- Li2Sr4Cd3P6 in Cmcm: r2SCAN formation enthalpy -0.98 eV per atom